Calculated properties

amorphous In75Zn13Ge12 oxide / r2SCAN+rVV10 (remark: a learned potential made the glass) / specific heat capacity in the harmonic approximation at 500 K: 0.444 J/g·K / specific heat capacity in the harmonic approximation at 600 K: 0.456 J/g·K